| compound | space group | method | remark | magnetic moment [μB per formula unit] |
|---|---|---|---|---|
| orthorhombic SrV2O(PO4)2 | Pnma | r2SCAN+U | the magnetic order is undecided | 4.00 |
| orthorhombic GeSi2O6 | Pbcn | r²SCAN | - | 0.00 |
| trigonal Pt2Sb3Te | P-3m1 | r2SCAN+rVV10 | - | 0.00 |
| trigonal SnSbTe | P3m1 | r2SCAN+rVV10 | - | 0.00 |
| cubic Mn6FeGaO2 | Fm-3m | PBEsol | another spin order may be lower | 18.86 |
| MnFePtNi | Pmm2 | PBEsol | - | 0.00 |
| PdCuBe2 | Fm-3m | r²SCAN | - | 0.00 |
| Ti2Mn4Ge3C3 | C2/c | r²SCAN | - | 0.00 |
| LiPa3O8 | Pm-3m | HSEsol | - | 0.00 |
| cubic MgIn3N4 | P-43m | r²SCAN | - | 0.00 |
| Sr4Hf3TiO12 | P-1 | r²SCAN | - | 0.00 |
| PaON | P4/nmm | r2SCAN+D4 | - | 0.00 |
| Ba6IrPd2 | Pnnm | r²SCAN | - | 0.5 |
| hexagonal ZrN | P63/mmc | r²SCAN | - | 0.00 |
| FeCoP | F-43m | PBE | - | 3.82 |
| tetragonal AgI | I4/mmm | HSE06+D3 | - | 0.00 |